Simulation summary

TiSrF<sub>6</sub> in Fm-3m, No. 225 / r2SCAN with spin–orbit coupling / conduction-band spin-splitting coefficient α 0.00 eV Å